DFT results

YbNiSi₂ (Cmcm) was studied in r²SCAN, where its unscreened plasma energy of free electrons equals 4.27 eV, its least unscreened plasma energy over polarisations equals 3.34 eV, its lowest plasmon equals 17.21 eV, its sunlight absorbed by an opaque piece equals 44 %, its daylight through a 10 nm film equals 36 % and its width of hyperbolic range equals 0.00 eV.
Within r²SCAN+rVV10, LaOTe2 (Cmcm) is found to have a shear modulus of 25 GPa and a Young's modulus of 64 GPa.
Within BEEF-vdW, Bi substituting for Sn (site 2 of 2) in MgSn3 (I4/mmm) (1 in 24) (remark: doubtful: it includes the strain energy of another functional's geometry) is found to have a substitution energy of 0.16 eV.
AgCrSnCl₆ (P312) was studied in r²SCAN+U+rVV10, where its hole mass (in the ab plane) equals 1.4 m_e and its hole mass (along c) equals 1.2 m_e.
Within r²SCAN, Sc3Cu4Ga7 (C2/m) is found to have an elastic constant (C44) of 72.3 GPa, an elastic constant (C55) of 58.2 GPa, an elastic constant (C66) of 60.9 GPa, an elastic constant (C15) of 1.5 GPa, an elastic constant (C25) of -19.5 GPa and an elastic constant (C35) of 4.0 GPa.
Within HSE06, La₂AlCd (P4/mmm) is found to have a density of states within about 0.2 eV of the Fermi level of 0.511 states/eV per atom, a mean Fermi velocity of 3.946 10⁵ m/s, a shear modulus (Hill average) of 27.21 GPa, a Young's modulus (Hill average) of 68.70 GPa, an elastic constant C11 of 67.42 GPa and an elastic constant C12 of 32.33 GPa.
Within r²SCAN + SOC, Na₄Y₃ScO₈ (R3̄m) is found to have a valence spin splitting of 0.00 meV, a valence spin splitting coefficient α of 0.00 eV Å, a conduction spin splitting of 0.00 meV and a conduction spin splitting coefficient α of 0.00 eV Å.
Cu₃Ag (C2/c) was studied in r²SCAN, where its permittivity at 633 nm (ε1) equals -10 and its permittivity at 633 nm (ε2) equals 6.2.
Within r²SCAN+U, NaCu₂AmF₈ (I422) is found to have a mean Bader basin volume (Na) of 8.0 Å³, a mean Bader basin volume (Cu) of 10.2 Å³, a mean Bader basin volume (Am) of 16.6 Å³ and a mean Bader basin volume (F) of 13.6 Å³.
Within r²SCAN, BaBiPtO₆ (P312) is found to have a computed band gap with spin-orbit coupling of 0.00 eV.
C₂₃H₂₄Cl₂CoN₅O₂P (P1) was studied in r²SCAN+rVV10, where its site moments (Co) equals 2.46 μB.
Ca₆Co₃ScO₁₂ (C2) was studied in r²SCAN+U, where its energy above hull equals 17 meV/atom and its density equals 4.35 g/cm³.